ScMgAl6 (Fm-3m)
functional: r²SCAN
conventional cell volume (32 atoms): 549.1 Å³